Calculated properties

Q: What does anisotropic Eliashberg theory in r²SCAN give for SiB$_{4}$P$_{3}$ (space group P$\bar{4}$3m) (spin-orbit: if heavy)?
A: The anisotropic Eliashberg T$_{c}$ (r2SCAN, with any spin-orbit correction) is 5.9 K.